{"formula": "InSnI3", "sg": "C2/m, No. 12", "xc": "LDA", "average electron effective mass [m_e]": 0.30}
{"formula": "Tl2Rh2PuO6", "sg": "C2/m, No. 12", "xc": "HSE06", "calculated smallest direct band-gap energy E_g,dir [eV]": 1.71}